{"formula": "Ga3MnRh2", "sg": "P4/mmm", "xc": "r²SCAN+SOC", "magnetocrystalline anisotropy constant [MJ/m³]": 1.05, "E_MAE [meV per magnetic atom]": 0.54}
{"formula": "FeSc2Zr", "sg": "Imm2", "xc": "r²SCAN+SOC", "magnetocrystalline anisotropy constant [MJ/m³]": 0.23, "E_MAE [meV per magnetic atom]": 0.12}